Calculated properties

r²SCAN+SOC run on ZrTl₂Br₂Cl₄ (No. 12) finished: valence-band spin splitting Δv = 0.00 meV, coefficient α of the SOC-induced valence-band spin splitting = 0.00 eV Å, spin splitting of the conduction band = 0.00 meV, spin-splitting parameter α of the conduction band = 0.00 eV Å
r²SCAN+SOC run on La2CdCl8 (C2/m) finished: valence-band spin splitting Δv = 0.00 meV, coefficient α of the SOC-induced valence-band spin splitting = 0.00 eV Å, spin splitting of the conduction band = 0.00 meV, spin-splitting parameter α of the conduction band = 0.00 eV Å
r²SCAN+SOC run on Sr2ZnSbP (Cmc21) finished: valence-band spin splitting Δv = 13 meV, coefficient α of the SOC-induced valence-band spin splitting = 0.64 eV Å, spin splitting of the conduction band = 6 meV
r²SCAN+SOC run on γ-Zr(H₂PO₄)(PO₄)·2H₂O finished: valence-band spin splitting Δv = 0.00 meV, spin splitting of the conduction band = 0.00 meV, spin-splitting parameter α of the conduction band = 0.08 eV Å
r²SCAN+SOC run on C₁₀H₆N₂O₄ (No. 2) finished: valence-band spin splitting Δv = 0.00 meV, coefficient α of the SOC-induced valence-band spin splitting = 0.00 eV Å, spin splitting of the conduction band = 0.00 meV, spin-splitting parameter α of the conduction band = 0.00 eV Å
r²SCAN+SOC run on Ga3AsTe2Se (Cm) finished: valence-band spin splitting Δv = 7 meV, coefficient α of the SOC-induced valence-band spin splitting = 0.44 eV Å, spin splitting of the conduction band = 14 meV, spin-splitting parameter α of the conduction band = 0.76 eV Å
r²SCAN+SOC run on NaPaN2 (R-3m) finished: valence-band spin splitting Δv = 0.00 meV, coefficient α of the SOC-induced valence-band spin splitting = 0.00 eV Å, spin splitting of the conduction band = 0.00 meV, spin-splitting parameter α of the conduction band = 0.00 eV Å
r²SCAN+SOC run on MgZrRhIn (F-43m) finished: valence-band spin splitting Δv = 0.00 meV, coefficient α of the SOC-induced valence-band spin splitting = 0.08 eV Å, spin splitting of the conduction band = 0.00 meV, spin-splitting parameter α of the conduction band = 0.06 eV Å
r²SCAN+SOC run on GaAuI₃Br (No. 1) finished: valence-band spin splitting Δv = 25 meV, spin splitting of the conduction band = 9 meV, spin-splitting parameter α of the conduction band = 0.20 eV Å
r²SCAN+SOC run on Cs3AcO3 (Imma) finished: valence-band spin splitting Δv = 0.00 meV, coefficient α of the SOC-induced valence-band spin splitting = 0.00 eV Å, spin splitting of the conduction band = 0.00 meV, spin-splitting parameter α of the conduction band = 0.00 eV Å
r²SCAN+SOC run on CdTh(AsO4)2 (I-4m2) finished: valence-band spin splitting Δv = 16 meV, coefficient α of the SOC-induced valence-band spin splitting = 0.22 eV Å, spin splitting of the conduction band = 0.00 meV
r²SCAN+SOC run on C₁₇H₁₆ClNO₂ (No. 2) finished: valence-band spin splitting Δv = 0.00 meV, coefficient α of the SOC-induced valence-band spin splitting = 0.00 eV Å, spin splitting of the conduction band = 0.00 meV, spin-splitting parameter α of the conduction band = 0.00 eV Å
r²SCAN+SOC run on PtO2 (R-3m) finished: valence-band spin splitting Δv = 0.00 meV, coefficient α of the SOC-induced valence-band spin splitting = 0.00 eV Å, spin splitting of the conduction band = 0.00 meV, spin-splitting parameter α of the conduction band = 0.00 eV Å
r²SCAN+SOC run on PdSe2 (P21/c) finished: valence-band spin splitting Δv = 0.00 meV, coefficient α of the SOC-induced valence-band spin splitting = 0.00 eV Å, spin splitting of the conduction band = 0.00 meV, spin-splitting parameter α of the conduction band = 0.00 eV Å
r²SCAN+SOC run on zirconium sesquioxide (No. 62) finished: valence-band spin splitting Δv = 0.00 meV, coefficient α of the SOC-induced valence-band spin splitting = 0.00 eV Å, spin splitting of the conduction band = 0.00 meV, spin-splitting parameter α of the conduction band = 0.00 eV Å
r²SCAN+SOC run on Li2TeBr6 (P-31m) finished: valence-band spin splitting Δv = 0.00 meV, coefficient α of the SOC-induced valence-band spin splitting = 0.00 eV Å, conduction-band spin-orbit splitting ΔSO = 0.56 eV, spin splitting of the conduction band = 0.00 meV, spin-splitting parameter α of the conduction band = 0.00 eV Å
r²SCAN+SOC run on CsKB₂H₈ (No. 166) finished: valence-band spin splitting Δv = 0.00 meV, coefficient α of the SOC-induced valence-band spin splitting = 0.00 eV Å, spin splitting of the conduction band = 0.00 meV, spin-splitting parameter α of the conduction band = 0.00 eV Å
r²SCAN+SOC run on PbGeO3 (Pm-3m) finished: valence-band spin splitting Δv = 0.00 meV, coefficient α of the SOC-induced valence-band spin splitting = 0.00 eV Å, spin splitting of the conduction band = 0.00 meV, spin-splitting parameter α of the conduction band = 0.00 eV Å
r²SCAN+SOC run on C₁₂H₆Br₄ (No. 15) finished: valence-band spin splitting Δv = 0.00 meV, coefficient α of the SOC-induced valence-band spin splitting = 0.00 eV Å, spin splitting of the conduction band = 0.00 meV, spin-splitting parameter α of the conduction band = 0.00 eV Å
r²SCAN+SOC run on Ag₃KO₂ (No. 72) finished: valence-band spin splitting Δv = 0.00 meV, coefficient α of the SOC-induced valence-band spin splitting = 0.00 eV Å, spin splitting of the conduction band = 0.00 meV, spin-splitting parameter α of the conduction band = 0.00 eV Å
r²SCAN+SOC run on SnInSe₃ (No. 162) finished: valence-band spin splitting Δv = 0.00 meV, coefficient α of the SOC-induced valence-band spin splitting = 0.00 eV Å, spin splitting of the conduction band = 0.00 meV, spin-splitting parameter α of the conduction band = 0.00 eV Å
r²SCAN+SOC run on GaS (P-6m2) finished: valence-band spin splitting Δv = 0.00 meV, spin splitting of the conduction band = 0.00 meV
r²SCAN+SOC run on HgCa₂F₆ (No. 71) finished: valence-band spin splitting Δv = 0.00 meV, coefficient α of the SOC-induced valence-band spin splitting = 0.00 eV Å, spin splitting of the conduction band = 0.00 meV, spin-splitting parameter α of the conduction band = 0.00 eV Å
r²SCAN+SOC run on KNH₂SeO₃ (No. 14) finished: valence-band spin splitting Δv = 0.00 meV, coefficient α of the SOC-induced valence-band spin splitting = 0.00 eV Å, spin splitting of the conduction band = 0.00 meV, spin-splitting parameter α of the conduction band = 0.00 eV Å
r²SCAN+SOC run on CuNaCsAs (No. 11) finished: valence-band spin splitting Δv = 0.00 meV, coefficient α of the SOC-induced valence-band spin splitting = 0.00 eV Å, spin splitting of the conduction band = 0.00 meV, spin-splitting parameter α of the conduction band = 0.00 eV Å
r²SCAN+SOC run on C₁₈S₂F₁₀ (No. 2) finished: valence-band spin splitting Δv = 0.00 meV, coefficient α of the SOC-induced valence-band spin splitting = 0.00 eV Å, spin splitting of the conduction band = 0.00 meV, spin-splitting parameter α of the conduction band = 0.00 eV Å
r²SCAN+SOC run on alpha-Y₂NCl₃ finished: valence-band spin splitting Δv = 0.00 meV, coefficient α of the SOC-induced valence-band spin splitting = 0.00 eV Å, spin splitting of the conduction band = 0.00 meV, spin-splitting parameter α of the conduction band = 0.00 eV Å
r²SCAN+SOC run on TiBeBaO₄ (No. 8) finished: valence-band spin splitting Δv = 0.00 meV, spin splitting of the conduction band = 0.00 meV, spin-splitting parameter α of the conduction band = 0.05 eV Å
r²SCAN+SOC run on ZnPbNa₂F₈ (No. 65) finished: valence-band spin splitting Δv = 0.00 meV, coefficient α of the SOC-induced valence-band spin splitting = 0.00 eV Å, spin splitting of the conduction band = 0.00 meV, spin-splitting parameter α of the conduction band = 0.00 eV Å
r²SCAN+SOC run on C₄H₅FO₂ (No. 14) finished: valence-band spin splitting Δv = 0.00 meV, coefficient α of the SOC-induced valence-band spin splitting = 0.00 eV Å, spin splitting of the conduction band = 0.00 meV, spin-splitting parameter α of the conduction band = 0.00 eV Å
r²SCAN+SOC run on BeLiN (No. 14) finished: valence-band spin splitting Δv = 0.00 meV, coefficient α of the SOC-induced valence-band spin splitting = 0.00 eV Å, spin splitting of the conduction band = 0.00 meV, spin-splitting parameter α of the conduction band = 0.00 eV Å
r²SCAN+SOC run on Al₃BC (No. 194) finished: valence-band spin splitting Δv = 0.00 meV, coefficient α of the SOC-induced valence-band spin splitting = 0.00 eV Å, spin splitting of the conduction band = 0.00 meV, spin-splitting parameter α of the conduction band = 0.00 eV Å